First-principles data

SrNi2Ga2 in I4/mmm by PBEsol+DMFT → Sommerfeld constant 9.720 mJ/(mol K²)